{"formula": "LaCrF6", "sg": "R-3m", "xc": "HSE06", "theoretical band gap E_g [eV]": 5.77}
{"formula": "cubic Sr2FeRuO6", "sg": "Fm-3m, #225", "xc": "HSE06", "theoretical band gap E_g [eV]": 1.46}
{"formula": "Sb3AlSe2S2Te2", "sg": "Cm", "xc": "HSE06+D3(BJ)", "theoretical band gap E_g [eV]": 1.14}
{"formula": "tetragonal Cs2KMoBrF5", "sg": "I4mm, #107", "case": "-3% biaxial strain in the (001) plane", "xc": "HSE06", "theoretical band gap E_g [eV]": 3.70}
{"formula": "monoclinic Na2CaHfTe4", "sg": "P2/m, #10", "case": "+1% biaxial strain in the (010) plane", "xc": "DD-PBE0", "theoretical band gap E_g [eV]": 0.92}
{"formula": "orthorhombic Cs2ZnTiSe4", "sg": "Fddd, #70", "xc": "r2SCAN+rVV10", "theoretical band gap E_g [eV]": 2.20}
{"formula": "1T-HfTe2", "case": "+1.6% uniaxial strain along [11-20], other dimensions held", "xc": "rev-vdW-DF2", "theoretical band gap E_g [eV]": 0.00}
{"formula": "rhombohedral CdGeP2", "sg": "R3m, #160", "xc": "HSE06", "theoretical band gap E_g [eV]": 0.00, "experimental value": "CdGeP2 (I-42d): band gap = 1.8 eV (0 K)"}